r2SCAN run on CsKSn2O3 [C2] finished: lowest optical phonon at the zone centre (negative if imaginary) = 49.48 cm⁻¹, mean electronic relative permittivity = 4.228, long-wavelength refractive index (mean over directions) = 2.056
HSE06 run on LiIn2CrCl6 [Fm-3m] finished: calculated band gap = 2.58 eV
PBEsol run on PtGe4S2Te3 [Cm] finished: density = 7.104 g/cm³, mean distance to the nearest neighbour = 2.655 Å, lattice constant a = 6.921 Å, lattice constant b = 4.002 Å, lattice constant c = 15.90 Å, β of the conventional cell = 98.02 °
r2SCAN run on MoMn4Al [F-43m] finished: mean Bader basin volume (Mo) = 17.8 Å³, mean Bader basin volume (Mn) = 13.0 Å³, mean Bader basin volume (Al) = 10.4 Å³
r2SCAN+rVV10 run on Y5AgSe8 [F-43m] finished: energy above hull = 64 meV/atom, cohesive energy = 5.23 eV/atom, density = 4.84 g/cm³
HSE06 run on La2Zr2O7 (lanthanum zirconium oxide) [C2/m], zirconium self-interstitial (Zr_i) finished: transition level above valence band (+1/0) = 4.92 eV, transition level below conduction band (+1/0) = 0.72 eV, transition level above valence band (0/-1) = 5.46 eV, transition level below conduction band (0/-1) = 0.18 eV
r2SCAN run on ZrTi2ZnC [P4/mmm] finished: interband ε2 (0.5 eV) = 24, interband ε2 (0.75 eV) = 14, interband ε2 (1 eV) = 17, interband ε2 (1.25 eV) = 22, interband ε2 (1.5 eV) = 20, interband ε2 (2 eV) = 20
r2SCAN run on zinc-blende GaP [F-43m], N on P's site next to Te on P's site (remark: the host may rearrange around N_P–Te_P(-1)) finished: metastable transition level above valence band (0/-1) = 1.54 eV
r2SCAN run on Heusler-type trimanganese silicide, iron atom occupying a silicon lattice site (Fe_Si), substituted fraction x = 1/8 (remark: doubtful: the cells may be in different spin or electronic states, so their differences needn't come from the stated change) finished: lattice constant a = 5.667 Å, mean distance from the doped site to its 8 nearest neighbours = 2.462 Å, change in volume per atom = 5.314 %
BLYP run on Ga2AlBSb4 [P3m1] finished: density of states within about 0.2 eV of the Fermi level = 0.056 states/eV per atom
r2SCAN run on Y3Pd8Zn [R3m] finished: electrons per atom (filled shells, Y 4d) = 1.9, band centre from the Fermi level (filled shells, Y 4d) = -2.74 eV, electrons per atom (filled shells, Pd 4d) = 9.3, band centre from the Fermi level (filled shells, Pd 4d) = -3.09 eV, electrons per atom (filled shells, Zn 3d) = 10, band centre from the Fermi level (filled shells, Zn 3d) = -7.39 eV
r2SCAN+U, at the ground state's structure run on Ba2LuH3O2 [Cccm] finished: estimated depth of Ce³⁺'s 5d level below the conduction band = 0.72 eV
isotropic Eliashberg theory in r2SCAN run on Ti2NbCN2 [P6_3mc] finished: superconducting temperature by isotropic Eliashberg theory in r2SCAN = 15.5 K
r2SCAN+rVV10 run on CdAlAsSe [R3m], neutral cadmium monovacancy (V_Cd), Cd-rich finished: defect formation energy = 2.93 eV
r2SCAN run on V3Rh5Pd [P63/mcm] finished: energy of formation = -0.35 eV/atom
r2SCAN+SOC run on aphthitalite (tripotassium sodium disulfate), holes in the valence band (remark: The holes are so heavy that they may hop rather than move in bands, which the calculation assumes) finished: Seebeck coefficient at 900 K (doping 1e+18 per cm³) = 889 μV/K, Seebeck coefficient at 900 K (doping 1e+19 per cm³) = 691 μV/K, Seebeck coefficient at 900 K (doping 1e+20 per cm³) = 492 μV/K, Seebeck coefficient at 900 K (doping 1e+21 per cm³) = 294 μV/K